| Compound | Symmetry | Method | Result |
|---|---|---|---|
| TaTi<sub>2</sub>N<sub>2</sub> | C2/m | r2SCAN | volume of the conventional unit cell 688.2 Å³; number of atoms in the cell 60 |
| Al<sub>4</sub>BP<sub>5</sub> | R3m | PET-OMAD-S (machine-learned potential) | volume of the conventional unit cell (hexagonal axes, Z = 3) 559.7 Å³ |
| NiZrGeSi | Pmn2<sub>1</sub> | PBEsol | volume of the conventional unit cell (8 atoms) 118.3 Å³ |
| SnPb<sub>4</sub>S<sub>4</sub>Te | I4mm | PET-MAD-S 1.6 (machine-learned potential) | volume of the conventional unit cell (Z = 2) 578.0 Å³ |
| Zn<sub>5</sub>Mg<sub>2</sub>O<sub>7</sub> | Imm2 | rigid-ion Morse (force field) | volume of the conventional unit cell 330.0 Å³; number of atoms in the cell 28 |
| thortveitite-type magnesium pyroarsenate | - | PBE | volume of the conventional unit cell 271.9 Å³; number of atoms in the cell 22 |
| Co<sub>3</sub>ZrSi<sub>2</sub> | P6/mmm | AM05 | volume of the conventional unit cell (6 atoms) 74.52 Å³; volume per atom 12.42 Å³ |
| NiRbCsCl<sub>5</sub> | Imm2 | HSE06 | volume of the conventional unit cell 524.2 Å³; number of formula units Z 2 |
| AgCuC<sub>8</sub>N<sub>6</sub> | Cm | rev-vdW-DF2 | volume of the conventional unit cell 467.8 Å³; number of atoms in the cell 32 |
| Ga24TaB7N32 | P1 | HSE06 | volume of the conventional unit cell (64 atoms) 673.9 Å³ |
| Ti<sub>2</sub>GeSi<sub>3</sub> | C222<sub>1</sub> | LDA | volume of the conventional unit cell 333.4 Å³; number of atoms in the cell 24; volume per atom 13.89 Å³ |
| Pb<sub>3</sub>Si<sub>2</sub>C | I-4m2 | PBE | volume of the conventional unit cell (12 atoms) 320.5 Å³; volume per atom 26.71 Å³ |
| BaCuO<sub>2</sub> (barium cuprate) | Cmmm | N12 | volume of the conventional unit cell (Z = 4) 240.3 Å³ |
| Y4Ga3AlN8 | Pm | PBE | volume of the conventional unit cell 242.2 Å³; number of formula units Z 1 |
| CoTe (cobalt(II) telluride) | P6<sub>3</sub>/mmc | PBE | volume of the conventional unit cell 72.43 Å³; number of atoms in the cell 4; volume per atom 18.11 Å³ |
| GeNb<sub>2</sub>O<sub>6</sub> | Cc | r2SCAN+rVV10 | volume of the conventional unit cell (Z = 4) 452.5 Å³; volume per atom 12.57 Å³ |